Simulation summary

formula, symmetry, functional, lowest Γ-point optical phonon frequency from a machine-learned potential (negative if imaginary) [cm⁻¹], highest Γ-point phonon frequency without LO-TO splitting (machine-learning potential) [cm⁻¹], "lowest vibrational wavenumber among modes that double the unit cell (machine-learned force field, negative when imaginary) [cm⁻¹]", maximum phonon frequency (machine-learning potential) [cm⁻¹]
NaSb5S8, P-1, "a learned potential, harmonic, on a structure that the potential relaxed and DFT didn't", 35, 342, -3, 367